Computed values

Within r2SCAN+rVV10, the orthorhombic perovskite-structured CaZrO3(001)–Ir(001) interface is found to have an interlayer distance at the interface of 2.02 Å.